First-principles data

Fm-3m NbC(100) on Pca21 ZrO2(100) was studied in r²SCAN+rVV10 (remark: this method failed a lab check: work of separation), where its ideal work of separation (W_sep) equals 1.83 J m-2.
Within r²SCAN+rVV10, Ga₂AsP(100) (P4̄m2) [zincblende (110)]/SrSnO₃(001) (Pnma) is found to have an ideal work of separation (W_sep) of 1.46 J m-2, a shortest nearest-neighbour distance across the interface of 1.95 Å and a dipole potential step across the interface of 1.45 eV.
Within r²SCAN+rVV10, Ta(110) on Ta2C(0001) (anti-CdI2 structure) is found to have a separation work of 5.80 J m-2, a W_ad (capped at 2γ_metal) of 5.72 J m-2, a Young contact angle θ_Y of 0 deg and an equilibrium interfacial distance d_0 of 2.43 Å.
Within r²SCAN+rVV10, Sc₅Ge₃(101̄0) (P6₃/mcm)/CuS₂(110) (Pa3̄) is found to have an ideal work of separation (W_sep) of 4.26 J m-2, a shortest nearest-neighbour distance across the interface of 2.42 Å and a Φ(Sc₅Ge₃) − Φ(CuS₂) of -2.24 eV.
InP(111)A (F4̄3m)/RbErS₂(0001) (R3̄m), lattice match 3 was studied in r²SCAN+rVV10, where its ideal work of separation (W_sep) equals 0.328 J m-2, its shortest nearest-neighbour distance across the interface equals 3.48 Å and its dipole potential step across the interface equals 1.57 eV.
TmAu(111) (Pm3̄m)/V₂GaC(0001) (P6₃/mmc) was studied in r²SCAN+rVV10, where its ideal work of separation (W_sep) equals 3.01 J m-2, its shortest nearest-neighbour distance across the interface equals 2.71 Å and its Φ(TmAu) − Φ(V₂GaC) equals -1.21 eV.
Within r²SCAN+rVV10, a bilayer of CoSb₂O₃Br₂ is found to have a work of adhesion (W_ad) of 0.254 J m-2, a shear stiffness per unit area of 10.5 GPa/nm and an interlayer gap d_gap (nucleus to nucleus) of 2.049 Å.
TiAl(001) (P4/mmm)/AgInO₂(011̄2) (R3̄m) was studied in r²SCAN+rVV10 (remark: this method failed a lab check: work of separation), where its ideal work of separation (W_sep) equals 4.95 J m-2.
Within r²SCAN+rVV10, Pnma GeS(100) on Cmce LaOS(110) is found to have an ideal work of separation (W_sep) of 0.542 J m-2, a shortest nearest-neighbour distance across the interface of 2.45 Å and a dipole potential step across the interface of 0.987 eV.
olivine-type BeAl₂O₄(100) covered by CuAu(101) was studied in r²SCAN+rVV10 (remark: this method failed a lab check: a work of adhesion's change between two substrates), where its separation work equals 1.33 J m-2, its W_ad (capped at 2γ_metal) equals 1.33 J m-2 and its Young contact angle θ_Y equals 93.0 deg.
Fm-3m LiI(100) on P4/nmm NaMgAs(001) was studied in r²SCAN+rVV10, where its ideal work of separation (W_sep) equals 0.383 J m-2, its shortest nearest-neighbour distance across the interface equals 2.93 Å and its dipole potential step across the interface equals 1.32 eV.
InGaZnO₄(112̄0) (R3m)/PbS(111) (Fm3̄m) was studied in r²SCAN+rVV10, where its ideal work of separation (W_sep) equals 0.50 J m-2, its shortest nearest-neighbour distance across the interface equals 2.32 Å and its dipole potential step across the interface equals 0.73 eV.
Mg(0001) (P6₃/mmc)/Cr₅B₃(101) (I4/mcm), lattice match 2 was studied in r²SCAN+rVV10, where its ideal work of separation (W_sep) equals 2.81 J m-2, its shortest nearest-neighbour distance across the interface equals 2.31 Å and its Φ(Mg) − Φ(Cr₅B₃) equals -1.07 eV.
Within r²SCAN+rVV10, thortveitite-type Y₂Si₂O₇(110) covered by Rh(111) (remark: this method failed a lab check: a work of adhesion's change between two substrates) is found to have a separation work of 1.24 J m-2, a W_ad (capped at 2γ_metal) of 1.24 J m-2 and a Young contact angle θ_Y of 122 deg.
Within r²SCAN+rVV10, Ti(0001) (P6₃/mmc)/YN(100) (Fm3̄m) (remark: this method failed a lab check: work of separation) is found to have an ideal work of separation (W_sep) of 2.60 J m-2.
anti-rutile-type Ti₂N(110) covered by Sr(111) was studied in r²SCAN+rVV10, where its separation work equals 1.62 J m-2, its W_ad (capped at 2γ_metal) equals 0.859 J m-2, its Young contact angle θ_Y equals 0 deg and its equilibrium interfacial distance d_0 equals 2.29 Å.
LuPd(110) (Pm3̄m)/InSbS₃(001) (Pnma) was studied in r²SCAN+rVV10 (remark: this method failed a lab check: work of separation), where its ideal work of separation (W_sep) equals 1.76 J m-2.
Within r²SCAN+rVV10, Pm-3n Nb3Sn(111) on P42/nmc ZrO2(101) (remark: this method failed a lab check: work of separation) is found to have an ideal work of separation (W_sep) of 1.92 J m-2.
C2/m Hf2Te(001) on Pm-3m LaMg(110) was studied in r²SCAN+rVV10, where its ideal work of separation (W_sep) equals 1.48 J m-2, its shortest nearest-neighbour distance across the interface equals 2.92 Å and its Φ(Hf₂Te) − Φ(LaMg) equals 0.209 eV.
Within r²SCAN+rVV10, Ag₃Sn(021) (Pmmn)/WN(0001) (P6̄m2) is found to have an ideal work of separation (W_sep) of 3.59 J m-2, a shortest nearest-neighbour distance across the interface of 2.87 Å and a Φ(Ag₃Sn) − Φ(WN) of -0.828 eV.
Within r²SCAN+rVV10, BaS(100) (Fm3̄m)/Ba₅Sb₄(100) (Cmce), lattice match 2 is found to have an ideal work of separation (W_sep) of 0.452 J m-2, a shortest nearest-neighbour distance across the interface of 3.26 Å and a dipole potential step across the interface of -1.44 eV.
Within r²SCAN+rVV10, YSi₂(101̄0) (P6/mmm)/Ag₂SO₄(011) (Fddd) (remark: this method failed a lab check: work of separation) is found to have an ideal work of separation (W_sep) of 1.32 J m-2.
Pnma NdGaO3(001) on Cmce BaB2Se6(001) was studied in r²SCAN+rVV10, where its ideal work of separation (W_sep) equals 0.48 J m-2, its shortest nearest-neighbour distance across the interface equals 2.60 Å and its dipole potential step across the interface equals -0.16 eV.
SiC(110) (F4̄3m)/BaTe₃(100) (P4̄2₁m) was studied in r²SCAN+rVV10, where its ideal work of separation (W_sep) equals 0.99 J m-2, its shortest nearest-neighbour distance across the interface equals 2.22 Å and its dipole potential step across the interface equals 0.20 eV.
Within r²SCAN+rVV10, MgBr₂(0001) (P3̄m1)/CdZnTe₂(100) (P4̄m2) [zincblende (110)] is found to have an ideal work of separation (W_sep) of 0.157 J m-2, a shortest nearest-neighbour distance across the interface of 3.78 Å and a dipole potential step across the interface of -0.128 eV.
R-3m SrSn2As2(0001) on Pm-3m BaMoO3(111) was studied in r²SCAN+rVV10, where its ideal work of separation (W_sep) equals 1.49 J m-2, its shortest nearest-neighbour distance across the interface equals 2.50 Å and its Φ(SrSn₂As₂) − Φ(BaMoO₃) equals -0.173 eV.
CaCl₂(110) (Pnnm)/InGaSb₂(112) (P4̄m2) [zincblende (110)] was studied in r²SCAN+rVV10, where its ideal work of separation (W_sep) equals 0.259 J m-2, its shortest nearest-neighbour distance across the interface equals 2.72 Å and its dipole potential step across the interface equals 0.434 eV.
Within r²SCAN+rVV10, ZnSe(110) (F4̄3m)/AgGaSe₂(101) (I4̄2d) is found to have an ideal work of separation (W_sep) of 0.562 J m-2, a shortest nearest-neighbour distance across the interface of 2.45 Å and a dipole potential step across the interface of 0.0604 eV.
Pd₇Se₂(001) (P2₁/c)/Sb(0001) (R3̄m) was studied in r²SCAN+rVV10, where its ideal work of separation (W_sep) equals 1.65 J m-2, its shortest nearest-neighbour distance across the interface equals 2.58 Å and its Φ(Pd₇Se₂) − Φ(Sb) equals 0.709 eV.
Within r²SCAN+rVV10, P63/mmc InGaO3(11-20) on I-42d CdSiAs2(101) is found to have an ideal work of separation (W_sep) of 0.75 J m-2, a shortest nearest-neighbour distance across the interface of 1.86 Å and a dipole potential step across the interface of -0.55 eV.
Within r²SCAN+rVV10, PtCoO₂(0001) (R3̄m)/InGaZnO₄(112̄0) (R3m) (remark: this method failed a lab check: work of separation) is found to have an ideal work of separation (W_sep) of 3.08 J m-2.
Within r²SCAN+rVV10, Ni₃Sn₄(001) (C2/m)/CuAlO₂(011̄2) (R3̄m) (remark: this method failed a lab check: work of separation) is found to have an ideal work of separation (W_sep) of 0.89 J m-2.